orthorhombic CrVO4 (space group Cmcm) / r2SCAN + SOC / magnetocrystalline anisotropy coefficient 0.058 MJ/m³ / E_MCA 0.025 meV per magnetic atom
AsBePSn (space group #9), (22-1) surface plane / r²SCAN (remark: may be polar) / surface energy 1.02 J m-2
BaIO₂Sb (space group #63) / r2SCAN+rVV10 / hole effective mass along [100] 1.5 m_0 / hole eff. mass (c direction) 1.9 m_0
brannerite-type ZnV2O6 (space group C2/m), Zn vacancy / HSE / ε(4+/3+) − E_v 0.42 eV / E_c − ε(4+/3+) 3.56 eV / ε(3+/2+) − E_v 0.85 eV / E_c − ε(3+/2+) 3.14 eV
F₈Hg₂K (space group #12) / r2SCAN+rVV10 / hole effective mass at 10° from the normal to the bc plane 5.4 m_0 / hole effective mass along the b axis 28 m_0
PdCoO₂(0001)/TiO₂(101) (I4₁/amd) / r2SCAN+rVV10 with HSE06 band edges (remark: this method failed a lab check: a barrier's change between two metals on one substrate) / Φ_Bn 0.20 eV / Φ_Bp 3.39 eV
Al₅Fe₆V (space group #12) / r²SCAN / volume 12.2 Å^3/atom
Cr₃FeMn₂O₈ (space group #166), temp. 600 K / r2SCAN+U / wavenumber below which modes carry 50% of the heat in a polycrystal with 100 nm grains 99 1/cm / wavenumber below which modes carry 90% of the heat in a polycrystal with 100 nm grains 266 1/cm
Ba₂Se₃ (space group #36), (010) surface plane, 17.6 Å thin film / GGA-PBEsol / conduction band minimum below the vacuum level 2.69 eV
AsBe₂P₃Si₂ (space group #5) / r2SCANh / calculated band gap 1.75 eV
Zn2Sn2Sb3P (space group C2), holes / HSE06 + SOC / maximum power factor divided by relaxation time at 300 K with a Seebeck coefficient magnitude of at least 100 μV/K 3.1 ×10¹⁰ W/(m K² s) / maximum power factor divided by relaxation time at 600 K with a Seebeck coefficient magnitude of at least 100 μV/K 15 ×10¹⁰ W/(m K² s) / maximum power factor divided by relaxation time at 900 K with a Seebeck coefficient magnitude of at least 100 μV/K 35 ×10¹⁰ W/(m K² s)
Ba₃C₅Ce₂F₂O₁₅ (space group #12) / r2SCAN+U / formation energy relative to the convex hull 1 meV/atom / crystallographic density D_x 4.77 g/cm³ [measured: density = 4.81 g/cm³ (cebaite-(Ce), monoclinic, calculated from X-ray cell)]
AgCuHgS₄Si (space group #82) / r²SCAN / stiffness coefficient c16 -0.9 GPa
GaNb₂ (space group #140) / r²SCAN / perceptual lightness L* 79 / CIE 1976 a* coordinate -1 / b* value 1 / C* value in CIELAB color space 1
AgCuF₆Mg (space group #163) / r²SCAN / stiffness coefficient c11 120 GPa / stiffness coefficient c12 70.7 GPa / stiffness coefficient c13 50.0 GPa / stiffness coefficient c33 65.7 GPa / stiffness coefficient c44 18.0 GPa / stiffness coefficient c15 4.5 GPa
C₁₅H₁₂N₂OS (space group #2) / r2SCAN+rVV10 shifted to the HSE06 gap / lowest photon energy with direct absorption coefficient α_dir ≥ 1 μm⁻¹ 3.71 eV / calculated E_onset − E_g 0.12 eV / lowest photon energy with direct absorption coefficient α_dir ≥ 10 μm⁻¹ 3.98 eV / absorption coefficient at 589 nm from direct transitions 0.00 per μm / ideal solar cell efficiency η (thickness L = 0.5 μm, direct absorption) 0.5 %
GaTaO₄ (gallium tantalate) (space group #12), temp. 300 K / r²SCAN / lattice contribution to the thermal conductivity along a within one grain of size 100 nm 3.4 W m-1 K-1 / intragranular κ_lat along the b axis (grain size 100 nm) 5.8 W m-1 K-1 / κ_L along c in a single 100 nm grain 4.3 W m-1 K-1
DyPdGe (space group Imm2) / r²SCAN / crystallographic density D_x 9.80 g/cm³ / formation energy with respect to competing phases -53 meV/atom / D(E_F) 0.36 per eV per atom
Au₂MgPd (space group #123) / r²SCAN / plasma frequency along the a axis 6.3 eV / Drude plasma energy ħω_p in the c direction 4.2 eV
zinc-blende ZnSe (space group F-43m), +1% biaxial strain in the (110) plane / PET-MAD-S 1.6 (machine-learned potential) / E_strain 1.646 meV/atom / mean in-plane stress σ_∥ (positive = tensile) 1.162 GPa
GeTe₂Y₃ (space group #12) / r2SCAN+rVV10 / (ρλ)_max (worst transport axis) 30.9 ×10⁻¹⁶ Ω m²
AgLaS₃Sr (space group #62) / r2SCAN+rVV10 shifted to the HSE06 gap / calculated E_onset − E_g 0.17 eV / lowest photon energy with direct absorption coefficient α_dir ≥ 10 μm⁻¹ 3.52 eV / absorption coefficient at 589 nm from direct transitions 0.00 per μm / ideal solar cell efficiency η (thickness L = 0.5 μm, direct absorption) 8.5 %
CuP₂Rb₅ (space group #166) / r2SCAN+rVV10 shifted to the HSE06 gap / calculated E_onset − E_g 0.71 eV / lowest photon energy with direct absorption coefficient α_dir ≥ 10 μm⁻¹ 2.57 eV / absorption coefficient at 589 nm from direct transitions 0.36 per μm / ideal solar cell efficiency η (thickness L = 0.5 μm, direct absorption) 12.4 %
Ir₂La₃Y (space group #12), yttrium 3d core state, reference: yttrium, in space group 194 / r²SCAN / binding energy relative to the Fermi level 156.03 eV / BE shift 0.23 eV / initial-state contribution to the binding energy shift -0.03 eV / final-state part of the XPS binding energy shift 0.26 eV